{"compound": "GdCuOTe", "space_group": "P4/nmm, #129", "method": "r2SCAN", "magnetic moment [μB/formula unit]": 0.00}
{"compound": "Ti3In2", "space_group": "R-3m, #166", "method": "r2SCAN", "remark": "other calculations of this phase find no net moment", "magnetic moment [μB/formula unit]": 1.64}
{"compound": "NdAgAs2", "space_group": "P4/nmm, #129", "method": "r2SCAN", "remark": "4f moments left out", "magnetic moment [μB/formula unit]": 0.00}
{"compound": "SrLaAl", "space_group": "P63/mmc, #194", "method": "r2SCAN", "magnetic moment [μB/formula unit]": 0.00}